Ag5Al4 intermetallic (space group I4/mmm, No. 139) / r2SCAN / Ag 4d projected DOS at the Fermi level (states/eV per Ag atom) 0.067 / Al 3p projected DOS at the Fermi level (states/eV per Al atom) 0.27
Fe11Ge5 (space group P4/mmm) / r2SCAN / Fe 3d projected DOS at the Fermi level (states/eV per Fe atom) 0.40 / Ge 4s projected DOS at the Fermi level (states/eV per Ge atom) 0.044 / Ge 4p projected DOS at the Fermi level (states/eV per Ge atom) 0.21
Ba3Pt8Au intermetallic (space group R3m, No. 160) / r2SCAN / Ba 5d projected DOS at the Fermi level (states/eV per Ba atom) 0.31 / Pt 5d projected DOS at the Fermi level (states/eV per Pt atom) 0.64 / Au 5d projected DOS at the Fermi level (states/eV per Au atom) 0.068
Ru2AlSn intermetallic (space group P4/mmm, No. 123) / r2SCAN / Ru 4d projected DOS at the Fermi level (states/eV per Ru atom) 0.53 / Al 3p projected DOS at the Fermi level (states/eV per Al atom) 0.11 / Sn 5s projected DOS at the Fermi level (states/eV per Sn atom) 0.016 / Sn 5p projected DOS at the Fermi level (states/eV per Sn atom) 0.094